First-principles data

Formula, Symmetry, Method, Remark, Magnetic moment [μB per formula unit]
CuAgP₂S₂, #11, r²SCAN, -, 0.00
HgGa2SiAs4, I-42m, r²SCAN, -, 0.00
AlFe₂Mn, #166, revPBE, -, 0.00
PtNi4, I4/mmm, HSE12s, another spin order may be lower, 4.36
copper peroxide, #58, r²SCAN+rVV10, -, 0.00
Pd₆LaSi₃, #63, r²SCAN, -, 0.00
Al₂BeSiAs₄, #121, r²SCAN, -, 0.00
TcSc₁₆Bi₁₅O₄₈, #146, r²SCAN, the magnetic order is undecided, 2.00